In₃GaS₃Se₃ in R3, -3% biaxial strain in the (0001) plane, other dimensions held | HSE12 | theoretical lowest direct bandgap 1.063 eV | strain energy per atom 27.95 meV/atom | average of the two in-plane principal stresses (tension taken as positive) -7.034 GPa
Mg₃ZnO₄ in Imm2 | BEEF-vdW | theoretical lowest direct bandgap 2.818 eV